Computed values

According to DFT (r2SCAN), Ag2InAl (Pmm2) has a unit-cell volume of 73.84 Å³ and a number of formula units Z of 1. According to DFT (r2SCAN), Y5Sn3S (P63/mcm) has a unit cell volume (18 atoms) of 471.6 Å³. At the SevenNet-l3i5 (machine-learned potential) level, Ta6Nb (C2/m) shows a cell volume (14 atoms) of 256.5 Å³. According to DFT-PBEsol, TiIrHgAl (F-43m) has a unit cell volume of 253.4 Å³ and a number of atoms in the cell of 16. According to r2SCAN+SOC, SrAgSn (P63/mmc) (remark: doubtful: it relaxed to a cell whose proportions differ from the given one's by over 8%) has a cell volume V (Z = 2) of 172.8 Å³. At the DFT (r2SCAN) level, Ni5Pt2Sb (Fmmm) shows a volume of the conventional unit cell of 413.1 Å³ and a number of formula units Z of 4. According to hybrid DFT (HSE06), Ru4RhNi (P3m1) has a cell volume of 77.31 Å³, a number of formula units Z of 1 and a volume per atom of 12.88 Å³. According to DFT-PBEsol, VHfSi2 (Pmmm) has a unit cell volume (4 atoms) of 59.64 Å³ and a volume per atom of 14.91 Å³. According to DFT-PBEsol, ZrNb3MoN5 (Imm2) has a unit cell volume (20 atoms) of 213.3 Å³. At the DFT-PBEsol level, HfTa3Se3O5 (Pmm2) shows a unit cell volume (Z = 1) of 188.1 Å³. At the DFT-PBEsol level, AgGaTeSe (I212121) shows a unit-cell volume of 431.4 Å³ and a number of atoms in the cell of 16. According to RPBE, Sc2O3 (R-3c) has a unit-cell volume (hexagonal axes, 30 atoms) of 364.9 Å³. At the HSE06+D3 level, Cu2TeBr6 (R-3) shows a cell volume V (hexagonal axes, Z = 3) of 812.0 Å³ and a volume per atom of 30.07 Å³. At the r2SCAN+rVV10 level, KGdGeTe4 (P21) shows a conventional cell volume of 488.3 Å³ and a number of atoms in the cell of 14. According to DFT (r2SCAN), TiSi (Fm-3m) has a cell volume of 131.7 Å³ and a number of formula units Z of 4. According to r2SCAN+U, Co2PdRhO6 (R3) has a cell volume (hexagonal axes) of 300.3 Å³ and a number of formula units Z of 3. According to DFT-PBE, NbMoBC (Cmcm) has a unit cell volume (Z = 4) of 174.2 Å³. According to rSCAN, Mg3CuN (Pm-3m) has a conventional cell volume of 73.72 Å³ and a number of atoms in the cell of 5. According to r2SCAN+D3(BJ)-ATM, Mg3RhCu2 (P-3m1) has a conventional cell volume of 88.65 Å³, a number of atoms in the cell of 6 and a volume per atom of 14.77 Å³. At the DFT (r2SCAN) level, Na2In3Ge3 (P63cm) shows a unit cell volume of 389.4 Å³ and a number of atoms in the cell of 16. At the SevenNet-0 (machine-learned potential) level, V4AgAuS8 (Cm) shows a volume of the unit cell of 542.5 Å³ and a number of formula units Z of 2. According to hybrid DFT (HSE06), Nb5Ru (Cmmm) has a volume of the conventional unit cell of 202.9 Å³ and a number of atoms in the cell of 12. At the r2SCAN+D3(BJ) level, Pt4Te3SSe4 (Cm) shows a unit cell volume of 533.8 Å³ and a number of formula units Z of 2. At the DFT (r2SCAN) level, V7Ir (Im-3m) shows a unit cell volume of 211.4 Å³ and a number of formula units Z of 2.